Simulation summary

compound, space group, method, remark, result
Li2CuSn, F-43m, r2SCAN, -, ratio of the second-largest to the largest principal plasma energy 1
CaAl2TaN4, P-3m1, r2SCAN+rVV10, -, ratio of the second-largest to the largest principal plasma energy 1
CaMgBiAs, I4/mmm, r2SCAN+rVV10, -, ratio of the second-largest to the largest principal plasma energy 1
Li15Cu8Sn6, R-3m, r2SCAN, -, ratio of the second-largest to the largest principal plasma energy 1; CIELAB a* − b* -42
BaZnSbF, P4/nmm, r2SCAN+rVV10, "only rough, in a semimetal", ratio of the second-largest to the largest principal plasma energy 1
SrYS2, R-3m, r2SCAN, -, "ratio of the second-largest to the largest principal plasma energy 1; average interband ε_2 from 800 to 2500 nm 10.1; volume-normalized absorption cross-section of a small spherical particle in water, averaged over λ = 700–1350 nm 19.6 μm² per μm³; volume-normalized absorption cross-section of a small spherical particle in water, averaged over λ = 400–700 nm 26.0 μm² per μm³"